{"compound": "tetragonal MgSn5O6", "space_group": "No. 99", "system": "pressure: 4.5 GPa", "method": "rev-vdW-DF2", "change in volume [%]": -11.70}
{"compound": "trigonal TiAgAl3", "space_group": "No. 156", "system": "pressure: 15 GPa", "method": "r2SCAN", "change in volume [%]": -11.46}